Computed values

1. intermetallic Pd$_2$InSn in P4/mmm, no. 123: LAK calculated band-gap energy 0.00 eV
2. Th$_4$Si$_3$S in I4/mmm, no. 139: r²SCAN imaginary part of the interband dielectric function at 0.5 eV 42, imaginary part of the interband dielectric function at 0.75 eV 12, imaginary part of the interband dielectric function at 1 eV 8.3, imaginary part of the interband dielectric function at 1.25 eV 9.6, imaginary part of the interband dielectric function at 1.5 eV 14, imaginary part of the interband dielectric function at 2 eV 15